First-principles data

* Nb6FeSn (#200): DFT (r2SCAN) maximum integrated spin magnetization within an atomic sphere 2.76 μ_B
* Pd2Te3(10-11) (#167), slab thickness = 11.5 Å: DFT (r2SCAN) (remark: doubtful: it includes the strain energy of another functional's geometry) surface energy σ 0.45 J/m^2
* Ba2BiAlO6 (#225): DFT (r2SCAN) formation energy -2.45 eV/atom
* C9H10EuN3O9 (P-1): r2SCAN+rVV10 magnetic moment at the Eu site 5.95 μ_B
* CaBi2O6 (#162), +1% biaxial strain parallel to (0001): DSH calculated minimum direct band gap 4.030 eV
* RbK3(SO4)2 (#164): r2SCAN shifted to the HSE06 gap photon energy at which the direct absorption coefficient reaches 1 μm⁻¹ 8.05 eV, calculated excess of the optical onset over the energy gap 1.85 eV, photon energy at which the direct absorption coefficient reaches 10 μm⁻¹ 8.69 eV, 589 nm absorption coefficient due to k-conserving transitions 0.00 per μm, ideal solar cell efficiency η (thickness L = 0.5 μm, direct absorption) 0.0 %
* Sr5Al9 (R-3m): DFT (r2SCAN) formation energy -0.30 eV/atom
* YBO2Se (#36), hole self-trapping: DFT (r2SCAN) (remark: no self-trapped carrier was found) trapping energy E_trap 0.00 eV
* CuGa5O8 (#216): DFT (r2SCAN) average frequency weighted by the Cu partial VDOS 124 cm-1, average frequency weighted by the Ga partial VDOS 231 cm-1, average frequency weighted by the O partial VDOS 468 cm-1
* ScZn12 on GaP(110): r2SCAN with HSE06 band edges (remark: this method failed its lab check) barrier height ΦBn 1.08 eV, barrier height ΦBp 1.15 eV
* SrRuF5 (#15): r2SCAN shifted to the HSE06 gap n∞ 1.55, electronic part of the relative permittivity (εel) 2.40, refractive index at 589 nm 1.58, static electronic birefringence 0.058, Δn at 589 nm 0.088, photon energy at which the direct absorption coefficient reaches 1 μm⁻¹ 2.71 eV
* MoIrNiZn (#119), at the lattice parameters of TaIrNiZn: hybrid DFT (HSE06) calculated VBM–CBM gap 0.00 eV
* Zr2IrAu3(011) (#38): DFT (r2SCAN) surface energy σ 1.67 J/m^2
* amorphous Ta2O5, Co on Ta's site, mean over sites: hybrid DFT (HSE06) (remark: this method failed its lab check; a learned potential made the glass; only 2 of 6 sites gave a value) effective correlation energy U for charge state -2 1.18 eV, effective correlation energy U for charge state -3 2.54 eV
* Pu2Pt2Sn (P4/mbm): DFT (r2SCAN) maximum integrated spin magnetization within an atomic sphere 4.74 μ_B, energy of the most stable non-altermagnetic spin configuration with respect to the most stable altermagnetic one -36 meV per magnetic atom
* Zr3NiPdAuAl3 (#174): DFT (r2SCAN) plasma energy ħω_p 2.57 eV, Fermi velocity vF (rms) 2.91 ×10⁵ m/s, interconnect figure of merit ρλ 23.2 ×10⁻¹⁶ Ω m², minimum plasma frequency 1.69 eV, plasma frequency along the direction where it is highest 3.76 eV, resistivity × MFP along the best axis 11.3 ×10⁻¹⁶ Ω m²